DFT results

Q: What does HSE06 give for fcc Tm?
A: The calculated bandgap is 0.00 eV.
Experiment gives Tm (phase not stated) a band gap of 0 eV (metallic, no gap).

Task: estimate the PBEsol + SOC result for WP2 (C2/m).
Answer: ħω_ph at 50% of cumulative ρ(77 K) 18 meV

Task: estimate the r2SCAN+rVV10 result for the rubidium yttrium copper bromide RbYCuBr<sub>6</sub> (P1, #1).
Answer: energy above hull (E<sub>hull</sub>) 56 meV per atom, cohesive energy of the solid 3.53 eV atom⁻¹ and crystallographic density D<sub>x</sub> 3.91 g/cm^3

Q: What does r2SCAN give for CuCoOS (P2<sub>1</sub>/m, #11)?
A: The d(log moment)/d(log volume) is 0.13 and the bulk modulus (K) is 40.7 GPa.

Q: What does r2SCAN+rVV10 give for the rubidium silver zirconium chloride RbAgZrCl<sub>6</sub> (P-31c, #163)?
A: The energy above hull (E<sub>hull</sub>) is 46 meV per atom, the cohesive energy of the solid is 3.86 eV atom⁻¹ and the crystallographic density D<sub>x</sub> is 2.98 g/cm^3.

Task: estimate the r2SCAN result for RuO2F2 (P41212).
Answer: volume per atom 11.9 Å³/atom

Q: What does vdW-DF3-opt1 give for the niobium gallium fluoride NbGaF<sub>3</sub> (Pm-3m, #221)?
A: The density of states within about 0.2 eV of the Fermi energy is 1.194 states/eV per atom.

Task: estimate the r2SCAN result for Rh2In5 (C2/m).
Answer: width of the photon-energy interval showing hyperbolic behaviour 0.00 eV, CIE 1976 a,b chroma 2, CIE L* 78, CIE a* 2, b* value 2 and lowest plasma energy ħω_p over all polarisations 3.37 eV

Task: estimate the r2SCAN + SOC result for p-type carriers in Sc<sub>2</sub>GeSe<sub>4</sub> (Fd-3m, #227) (remark: The undoped crystal's own electrons and holes change the coefficient by 10 μV/K or more up to 10¹⁸ per cm³ at 600 K and up to 10¹⁹ at 900 K, and the second set's often at heavier doping and lower temperature too. Those values hang on the gap, and on giving electrons and holes the same relaxation time. r2SCAN usually makes a gap too narrow. HSE06 gives these bands a gap of 1.19 eV).
Answer: S (900 K, doping 1e+18 cm⁻³) 223 μV/K, S (900 K, doping 1e+19 cm⁻³) 467 μV/K, S (900 K, doping 1e+20 cm⁻³) 341 μV/K and S (900 K, doping 1e+21 cm⁻³) 147 μV/K

Task: estimate the r2SCAN result for Hf2TiPt (P4/mmm).
Answer: electric field gradient asymmetry η at the hafnium nucleus 0.00, main component V<sub>zz</sub> of the EFG tensor at Ti 4.41 ×10²¹ V/m² and electric field gradient asymmetry η at the titanium nucleus 0.00

Task: estimate the r2SCAN shifted to the HSE06 gap result for Li2SrZnF6 (R3).
Answer: n(E ⊥ c) at 589 nm 1.47 and refractive index at 589 nm for light polarized along c 1.46

Task: estimate the r2SCAN + SOC result for Bi3O2S3 (I4/mmm) (remark: The undoped crystal's own electrons and holes change the coefficient by 10 μV/K or more up to 10¹⁹ per cm³ at 300 K, up to 10²⁰ at 600 K and up to 10²¹ at 900 K, and the second set's often at heavier doping and lower temperature too. Those values, of which some even have their sign reversed, hang on the gap, and on giving electrons and holes the same relaxation time. r2SCAN usually makes a gap too narrow. HSE06 gives these bands a gap of 0.36 eV).
Answer: intrinsic carrier conc. (T = 300 K) 5e+18 cm⁻³, intrinsic carrier conc. (T = 600 K) 3.3e+19 cm⁻³ and intrinsic carrier conc. (T = 900 K) 7.5e+19 cm⁻³